Calculated properties

r2SCAN with HSE06 band edges run on tetragonal Sr6Al7O16F (space group I-42d), Si substitutional on Al, site 16e at 0.02 0.73 0.39, in the growth that favours it most finished: defect formation energy at the valence band maximum (q = +1) = -3.35 eV, defect formation energy at the valence band maximum (q = 0) = 1.82 eV, defect formation energy at the valence band maximum (q = -1) = 7.29 eV
r2SCAN with HSE06 band edges run on cubic Ga4AsP3 (space group P-43m), As-site vacancy, in the growth that favours it most (remark: further charges may be stable) finished: defect formation energy at the valence band maximum (q = -3) = 7.58 eV
r2SCAN+rVV10 with HSE06 band edges run on rhombohedral ZrS2 (space group R-3m), Al substitutional on Zr, in the growth that favours it most (remark: further charges may be stable) finished: defect formation energy at the valence band maximum (q = +1) = 1.38 eV, defect formation energy at the valence band maximum (q = -1) = 1.96 eV
r2SCAN+rVV10 with HSE06 band edges run on monoclinic Cu2HgSiTe3Se (space group Cm), interstitial H, in the growth that favours it most finished: defect formation energy at the valence band maximum (q = +1) = 1.29 eV, defect formation energy at the valence band maximum (q = -1) = 2.04 eV
r2SCAN+rVV10 with HSE06 band edges run on triclinic TlRe3Se4Cl2 (space group P-1), Cl-site vacancy, site 2i at 0.08 0.92 0.24, in the growth that favours it most finished: defect formation energy at the valence band maximum (q = +1) = 0.07 eV, defect formation energy at the valence band maximum (q = 0) = 1.25 eV
r2SCAN with HSE06 band edges run on tetragonal HgBeSe2 (space group I-42d), antisite Se on the Hg sublattice, in the growth that favours it most (remark: further charges may be stable) finished: defect formation energy at the valence band maximum (q = +2) = 0.76 eV, defect formation energy at the valence band maximum (q = +1) = 0.87 eV, defect formation energy at the valence band maximum (q = 0) = 1.34 eV, defect formation energy at the valence band maximum (q = -1) = 2.92 eV, defect formation energy at the valence band maximum (q = -2) = 4.45 eV
r2SCAN with HSE06 band edges run on BaBe2Si2O7 (space group Pmn21), Si on Be's site, in the growth that favours it most (remark: further charges may be stable) finished: defect formation energy at the valence band maximum (q = +2) = -7.20 eV, defect formation energy at the valence band maximum (q = +1) = -1.51 eV, defect formation energy at the valence band maximum (q = 0) = 3.23 eV, defect formation energy at the valence band maximum (q = -1) = 9.92 eV, defect formation energy at the valence band maximum (q = -2) = 16.43 eV
r2SCAN with HSE06 band edges run on tetragonal Sr2GaTaO6 (space group I4/m), antisite Ta on the Ga sublattice, in the growth that favours it most (remark: further charges may be stable) finished: defect formation energy at the valence band maximum (q = +2) = -6.79 eV, defect formation energy at the valence band maximum (q = +1) = -2.19 eV, defect formation energy at the valence band maximum (q = 0) = 2.55 eV, defect formation energy at the valence band maximum (q = -1) = 7.46 eV